Computed values

gamma-Si3N4 in Fd-3m was studied in PBEsol+D3(BJ), where its cell volume (56 atoms) equals 457.2 Å³ and its volume per atom equals 8.165 Å³.
AlCl3 in R-3c was studied in PET-OMat-S+D3(BJ) (machine-learned potential), where its cell volume (hexagonal axes, 24 atoms) equals 480.6 Å³.